At the r²SCAN level, La2MnNi9 [P4/mmm] shows a number of electrons in occupied 5d states per La atom of 2.9, a centre of gravity of the occupied La 5d states with respect to the Fermi energy of -2.83 eV, a number of electrons in occupied 4f states per La atom of 0.3, a centre of gravity of the occupied La 4f states with respect to the Fermi energy of -1.73 eV, a number of electrons in occupied 3d states per Mn atom of 5.6 and a centre of gravity of the occupied Mn 3d states with respect to the Fermi energy of -2.65 eV.